Simulation summary

At the DFT-r2SCAN level, cubic intermetallic MgIr2Ga [Fm-3m] shows an elastic constant (C11) of 337 GPa, an elastic constant (C12) of 146 GPa and an elastic constant (C44) of 120 GPa.
At the r²SCAN+U level, monoclinic barium titanium oxide (Ba3Ti4O9) [C2] shows an elastic constant (C11) of 221 GPa, an elastic constant (C12) of 104 GPa, an elastic constant (C13) of 57.6 GPa, an elastic constant (C22) of 236 GPa, an elastic constant (C23) of 71.8 GPa and an elastic constant (C33) of 270 GPa.
According to DFT-r2SCAN, monoclinic iron platinum [C2/m] has an elastic constant (C44) of 84.4 GPa, an elastic constant (C55) of 25.8 GPa, an elastic constant (C66) of 50.6 GPa, an elastic constant (C15) of -16.5 GPa, an elastic constant (C25) of -3.8 GPa and an elastic constant (C35) of -29.9 GPa.
At the r²SCAN+rVV10 level, triclinic C16H13ClN2S [P-1] shows an elastic constant (C11) of 17.9 GPa, an elastic constant (C12) of 5.6 GPa, an elastic constant (C13) of 10.7 GPa, an elastic constant (C22) of 26.0 GPa, an elastic constant (C23) of 7.6 GPa and an elastic constant (C33) of 18.3 GPa.
According to DFT-r2SCAN, hexagonal calcium nickel indium germanide (Ca3NiIn3Ge2) [P-62m] has an elastic constant (C11) of 113 GPa, an elastic constant (C12) of 29.4 GPa, an elastic constant (C13) of 41.1 GPa, an elastic constant (C33) of 99.5 GPa and an elastic constant (C44) of 53.9 GPa.
According to DFT-r2SCAN, NbBO4 [I41/amd] has an elastic constant (C11) of 540 GPa, an elastic constant (C12) of 39.1 GPa, an elastic constant (C13) of 194 GPa, an elastic constant (C33) of 638 GPa, an elastic constant (C44) of 159 GPa and an elastic constant (C66) of 88.4 GPa.
At the r²SCAN+U level, orthorhombic strontium cobalt indium oxide (Sr2CoInO5) [Cmc21] shows an elastic constant (C11) of 199 GPa, an elastic constant (C12) of 58.3 GPa, an elastic constant (C13) of 45.7 GPa, an elastic constant (C22) of 165 GPa, an elastic constant (C23) of 70.2 GPa and an elastic constant (C33) of 114 GPa.
At the DFT-r2SCAN level, orthorhombic intermetallic Sc2Pt3Al5 [Cmc21] shows an elastic constant (C11) of 239 GPa, an elastic constant (C12) of 90.0 GPa, an elastic constant (C13) of 101 GPa, an elastic constant (C22) of 220 GPa, an elastic constant (C23) of 102 GPa and an elastic constant (C33) of 162 GPa.
At the DFT-r2SCAN level, orthorhombic intermetallic Mg3RhGa [Cmcm] shows an elastic constant (C11) of 135 GPa, an elastic constant (C12) of 42.3 GPa, an elastic constant (C13) of 56.4 GPa, an elastic constant (C22) of 124 GPa, an elastic constant (C23) of 61.7 GPa and an elastic constant (C33) of 120 GPa.
At the DFT-r2SCAN level, tetragonal yttrium iron ruthenium germanide (YFeRuGe2) [I-4m2] shows an elastic constant (C11) of 200 GPa, an elastic constant (C12) of 103 GPa, an elastic constant (C13) of 99.3 GPa, an elastic constant (C33) of 202 GPa, an elastic constant (C44) of 62.2 GPa and an elastic constant (C66) of 73.0 GPa.
At the DFT-r2SCAN level, triclinic barium niobium oxide (Ba7Nb3O15) [P1] shows an elastic constant (C45) of -1.6 GPa, an elastic constant (C46) of 1.9 GPa and an elastic constant (C56) of 0.1 GPa.
At the DFT-r2SCAN level, monoclinic ordered AgAlTe0.5S1.5 [C2] shows an elastic constant (C44) of 24.2 GPa, an elastic constant (C55) of 17.3 GPa, an elastic constant (C66) of 25.1 GPa, an elastic constant (C15) of -9.8 GPa, an elastic constant (C25) of 1.0 GPa and an elastic constant (C35) of 5.1 GPa.